Computed values

According to PET-OMat-S (machine-learned potential), DyNiSb in F-43m has a unit cell volume of 255.6 Å³ and a number of formula units Z of 4.

According to r²SCAN, Ta6ZnGa2Al3 in C2 has a unit cell volume of 390.5 Å³ and a number of atoms in the cell of 24.

According to r²SCAN+U, MnFe3In3RhO12 in P6_3/mmc has a unit cell volume (40 atoms) of 460.4 Å³.

According to PBE, EuCd2As2 in P-3m1 has a unit cell volume (Z = 1) of 127.7 Å³ and a volume per atom of 25.53 Å³.

According to PBE, TiTa3N2Cl in P-3m1 has a unit cell volume of 206.6 Å³, a number of atoms in the cell of 14 and a volume per atom of 14.76 Å³.

At the r²SCAN level, Se (selenium) in Pm-3m shows a unit cell volume of 22.24 Å³, a number of atoms in the cell of 1 and a volume per atom of 22.24 Å³.

At the SevenNet-l3i5 (machine-learned potential) level, Ca3Sc3Sn2TaO14 in P321 shows a unit cell volume of 330.8 Å³ and a number of atoms in the cell of 23.

According to r²SCAN+rVV10, Al2TeS2 in I4_1md has a unit cell volume (20 atoms) of 503.4 Å³.

At the PBE level, Sn2CO6 in C222 shows a unit cell volume of 301.4 Å³ and a number of formula units Z of 2.

At the HSE06 level, Ca2SnO4 (calcium orthostannate) in I4/mmm shows a unit cell volume of 192.2 Å³ and a number of formula units Z of 2.

According to r²SCAN, Nb5MoN6 in P-31m has a unit cell volume of 128.1 Å³ and a number of formula units Z of 1.

According to PBEsol, Mn2InGe in P4/mmm has a unit cell volume of 56.61 Å³ and a number of formula units Z of 1.

According to HSE12, SnGe7 in P-4m2 has a unit cell volume of 193.4 Å³ and a number of formula units Z of 1.

According to PBE, TaRuSi in Ima2 has a unit cell volume (Z = 12) of 531.7 Å³.

According to HSE06+D3(BJ), C10H10F6IN2P in C2/m has a unit cell volume (Z = 2) of 721.0 Å³ and a volume per atom of 12.02 Å³.

At the r²SCAN+rVV10 level, SrSn8 in P-3m1 shows a unit cell volume of 308.1 Å³, a number of atoms in the cell of 9 and a volume per atom of 34.23 Å³.